{"formula": "Al2Co3Si3O12 garnet", "xc": "BLYP", "spin moment at the Co site [Bohr magnetons]": 2.55}